Computed values

phonons alone in r2SCAN, at 300 K gives monoclinic Sc6O5 (C2/m) an electronic mean free path ℓ at T = 300 K calculated with r²SCAN of 2.3 nm.
phonons alone in r2SCAN, at 300 K predicts that ScCuAl4 (I4/mmm) has an electronic mean free path ℓ at T = 300 K calculated with r²SCAN of 18.7 nm.
phonons alone in r2SCAN, at 300 K gives tetragonal CsCu4S3 (P4/mmm) an electronic mean free path ℓ at T = 300 K calculated with r²SCAN of 3.1 nm.